DFT results

Formula & Space group & Method & Calculated energy band gap [eV] \\
\hline
trigonal In$_6$SiSr$_2$ & No. 164 & HSEsol & 0.00 \\